First-principles data

compound, space group, theory, T_ord (mean field) [K], Curie–Weiss temperature [K], total magnon bandwidth W_mag [meV], maximum magnon velocity [km s⁻¹]
Ag4CoF7, P-1, r2SCAN+U, 180, -186, 23, 14